- FeGe2Hf in Pbam, No. 55: DFT (r2SCAN) minimum Fe–Ge interatomic distance 2.43 Å, nearest-neighbour spacing d(Ge–Ge) 2.50 Å, minimum Hf–Ge interatomic distance 2.73 Å
- TiOCl (titanium(III) oxide chloride) in Pmmn, No. 59, (0 0 1) surface plane, top layer Cl, then Ti, from the bulk band edges: r²SCAN+U+rVV10 surface ionization energy 6.14 eV
- Lu2NiSn6 in Cmmm, No. 65: DFT (r2SCAN) bulk resistivity times mean free path along the axis where the product is largest 41.5 ×10⁻¹⁶ Ω m²
- BiCl6LiSr in P-31c, No. 163: r²SCAN+rVV10 V/N 27.1 Å³/atom
- AlO4W in C2/m, No. 12, temperature: 300: DFT (r2SCAN) r2SCAN BTE lattice thermal conductivity along c at 300 K 27.25 W m-1 K-1
- perovskite N3TaTh: DFT (r2SCAN) elastic constant C11 521 GPa, elastic constant C12 128 GPa, elastic constant C44 126 GPa
- BiO3Sr in R3, No. 146: DFT (r2SCAN) per-axis rms displacement of Sr atoms from equilibrium at 0 K 0.041 Å, per-axis rms displacement of Bi atoms from equilibrium at 0 K 0.030 Å, per-axis rms displacement of O atoms from equilibrium at 0 K 0.063 Å
- Na2MgSnSe4 in I-4, at 1 GPa: DFT (PBEsol) wavenumber of the lowest-lying optical phonon at the Brillouin zone centre (negative if imaginary) 50.63 1/cm, one-third of the trace of the high-frequency dielectric tensor 5.534, directionally averaged long-wavelength refractive index 2.352, n_e − n_o -0.037
- MoSeS (molybdenum sulfoselenide) in P-6m2, No. 187: HSE06 + spin-orbit coupling Seebeck coefficient along a at zero doping and T = 600 K -264 uV/K, Seebeck coefficient along a at zero doping and T = 900 K -187 uV/K, intrinsic Seebeck coefficient along the c axis at 600 K 1008 uV/K, intrinsic Seebeck coefficient along the c axis at 900 K 701 uV/K
- MgCu4Sb2 in P42/mnm: DFT (r2SCAN) nearest-neighbour spacing d(Cu–Cu) 2.43 Å, minimum Cu–Sb interatomic distance 2.65 Å, minimum Mg–Cu interatomic distance 2.71 Å
- TlAlCl4 (thallium(I) tetrachloroaluminate) in Pnma, No. 62: r²SCAN+rVV10 shifted to the HSE06 gap refractive index in the long-wavelength limit 1.78, high-frequency dielectric constant 3.15, RI at 589 nm 1.81, Δn (long-wavelength limit) 0.035, 589 nm birefringence 0.038, constringence 36
- LiSbSr in P-6m2, No. 187: DFT (PBEsol) Debye temperature derived from elastic moduli 257.4 K